Calculated properties

r2SCAN and PBEsol+U gives NiGaCr4S8 (space group #216) a maximum squared thickness-shear coupling factor of 0.0 %, a largest thin-film piezoelectric coefficient e_31,f of 0.04 C/m2 and a largest energy harvesting figure of merit e_31,f²/ε of 0.01 GPa.
r2SCAN and HSE06 predicts that AlCr5Se8 (space group F-43m) has a maximum squared thickness-shear coupling factor of 0.1 %, a largest thin-film piezoelectric coefficient e_31,f of 0.08 C/m2 and a largest energy harvesting figure of merit e_31,f²/ε of 0.05 GPa.
r2SCAN predicts that CuAlSeS (space group #9) has a maximum squared thickness-shear coupling factor of 0.4 %, a largest thin-film piezoelectric coefficient e_31,f of 0.11 C/m2 and a largest energy harvesting figure of merit e_31,f²/ε of 0.2 GPa.
r2SCAN predicts that Cu2SiSe3 (space group #9) has a maximum squared thickness-shear coupling factor of 0.3 %, a largest thin-film piezoelectric coefficient e_31,f of 0.14 C/m2 and a largest energy harvesting figure of merit e_31,f²/ε of 0.2 GPa.
r2SCAN predicts that ScNbSi2O8 (space group #119) has a maximum squared thickness-shear coupling factor of 2.7 %, a largest thin-film piezoelectric coefficient e_31,f of 0.76 C/m2 and a largest energy harvesting figure of merit e_31,f²/ε of 4.5 GPa.
r2SCAN+rVV10 and r2SCAN predicts that SrAg2SiSe4 (space group I222) has a maximum squared thickness-shear coupling factor of 0.1 %, a largest thin-film piezoelectric coefficient e_31,f of 0.10 C/m2 and a largest energy harvesting figure of merit e_31,f²/ε of 0.08 GPa.
r2SCAN predicts that AgZn2AlS4 (space group I-42m) has a maximum squared thickness-shear coupling factor of 1.4 %, a largest thin-film piezoelectric coefficient e_31,f of 0.20 C/m2 and a largest energy harvesting figure of merit e_31,f²/ε of 0.5 GPa.
r2SCAN predicts that Cu2HgSiS4 (space group Pmn21) has a maximum squared thickness-shear coupling factor of 3.3 %, a largest thin-film piezoelectric coefficient e_31,f of 0.57 C/m2 and a largest energy harvesting figure of merit e_31,f²/ε of 2.5 GPa.
r2SCAN predicts that RuAsP (space group #31) has a maximum squared thickness-shear coupling factor of 0.0 %, a largest thin-film piezoelectric coefficient e_31,f of 0.17 C/m2 and a largest energy harvesting figure of merit e_31,f²/ε of 0.11 GPa.
r2SCAN gives In5S5Br (space group Pmn21) a maximum squared thickness-shear coupling factor of 0.5 %, a largest thin-film piezoelectric coefficient e_31,f of 0.17 C/m2 and a largest energy harvesting figure of merit e_31,f²/ε of 0.16 GPa.
r2SCAN predicts that YWN3 (space group #26) has a maximum squared thickness-shear coupling factor of 10.6 %, a largest thin-film piezoelectric coefficient e_31,f of 1.56 C/m2 and a largest energy harvesting figure of merit e_31,f²/ε of 12.3 GPa.
r2SCAN+rVV10 and r2SCAN predicts that SnSiSe4 (space group #112) has a maximum squared thickness-shear coupling factor of 0.6 %, a largest thin-film piezoelectric coefficient e_31,f of 0.11 C/m2 and a largest energy harvesting figure of merit e_31,f²/ε of 0.13 GPa.